Calculated properties

K2PdBr3Cl (Amm2)
functional: DFT (PBEsol)
volume of the unit cell: 445.6 Å³
number of formula units Z: 2

Bi2PbO5 (Cmc21)
functional: DFT (PBEsol)
volume of the conventional unit cell (32 atoms): 485.4 Å³